Computed values

PET-OMAD-S (machine-learned potential) predicts that CuSbTe2 in Pnma (remark: without LO-TO splitting) has a maximum zone-center phonon frequency (no LO-TO splitting) of 191 cm⁻¹.
r2SCAN gives Zn₉Fe₄Zr₁₁ in Cmmm a density of states at the Fermi energy of 0.50 per eV per atom.
r2SCAN+rVV10 gives NpPd₃Fr₂S₆ in Fmmm a formation enthalpy of -1.13 eV atom⁻¹.
r2SCAN gives AlNi₃Y₂Si₄ in P-4m2 a distance between the nearest nickel and silicon atoms of 2.28 angstrom, a distance between the nearest aluminum and silicon atoms of 2.46 angstrom and a distance between the nearest yttrium and silicon atoms of 2.98 angstrom.
r2SCAN predicts that SnGa₂Co₂ in P-3m1 has a stiffness coefficient c11 of 209 GPa, a stiffness coefficient c12 of 84.5 GPa, a stiffness coefficient c13 of 66.1 GPa, a stiffness coefficient c33 of 284 GPa, a stiffness coefficient c44 of 53.0 GPa and a stiffness coefficient c14 of 5.6 GPa.
MACE-MPA-0 (machine-learned potential) predicts that Sc₂O in P4/nmm (remark: without LO-TO splitting) has a maximum zone-center phonon frequency (no LO-TO splitting) of 361 cm⁻¹.
r2SCAN gives HfNiRhZn in F-43m a density of states at the Fermi level with spin-orbit coupling of 0.67 per eV per atom and a cohesive energy including spin-orbit coupling of 4.93 eV atom⁻¹.
r2SCAN+rVV10 gives the Pt(111)/Bi₂O₃(010) interface (remark: this method failed a lab check: work of separation) a work of interfacial separation of 1.03 J/m2.
r2SCAN+U gives NiSrP₂O₇ in P2₁/c (at T = 300 K) an ω at 50% κ_ph accumulation of 56 cm⁻¹ and an ω at 90% κ_ph accumulation of 145 cm⁻¹.
r2SCAN predicts that Zn₅CuSc₆ in Cmmm (remark: metallic, and in good metals electrons carry most of the heat) has a B/G of 1.73, a compressional wave velocity of 5.46 km s⁻¹, a shear sound velocity of 3.12 km s⁻¹, a mean sound speed of 3.46 km s⁻¹, a Debye temperature T_D of 392 K and a minimum phonon thermal conductivity of 0.94 W/m·K.
HSE06 gives AlTiAu₂ in P4/mmm a volume of 16.5 Å³/atom.
r2SCAN predicts that Zn₄CoZr in Pmma has a density of states at the Fermi energy of 0.39 per eV per atom.
r2SCAN predicts that In₆RhCa in P4/mmm has a ρ × λ (worst axis) of 19.3 ×10⁻¹⁶ Ω m².
r2SCAN with HSE06 band edges predicts that lanthanum on the copper site (La_Cu) in lanthanum copper oxysulfide in P4/nmm (remark: further charges may be stable) has a ZPL for capture of a valence-band hole (initial charge state +1) of 1.71 eV, a relaxation energy for hole capture in charge state +1 of 0.51 eV, a mean phonon energy ħω for hole capture at q = +1 of 25 meV, a Huang–Rhys factor S (lower bound, hole capture, q = +1) of 20.6, a classical activation energy for non-radiative capture of a hole by the defect with charge +1 of 0.70 eV and a vertical emission energy for radiative hole capture by the +1 state of 1.20 eV.
r2SCAN+U shifted to the HSE06 gap gives CoY₂RaO₅ in Immm an index of refraction for a-polarized light (589 nm) of 2.09, an index of refraction for b-polarized light (589 nm) of 2.06 and a n (E ∥ c, λ = 589 nm) of 2.08.
r2SCAN gives Co₂TiSc in P4/mmm a d ln M/d ln V of 1.91 and a B of 129 GPa.